Computed values

| formula | symmetry | functional | unit cell volume [Å³] | number of atoms in the cell |
|---|---|---|---|---|
| CrRu4 | I4/m | MACE-MPA-0 (machine-learned potential) | 137.2 | 10 |